## D019 La3Al
AM05 results
density of states within about 0.2 eV of the Fermi level: 1.139 states/eV per atom

## NbMoS2Se2 (R3m)
SG4 results
calculated band gap: 0.00 eV